r²SCAN run on LiCuCrO4 (No. 82) finished: unit cell volume = 174.0 Å³, number of atoms in the cell = 14, volume per atom = 12.43 Å³
rev-vdW-DF2 run on LaAu (Pnma) finished: unit cell volume = 217.3 Å³, number of formula units Z = 4
OFR2 run on Ir2Cu2Pd (No. 12) finished: unit cell volume (Z = 2) = 133.1 Å³
GGA-PBEsol run on KAlTe2 (C2) finished: unit cell volume = 660.9 Å³, number of atoms in the cell = 16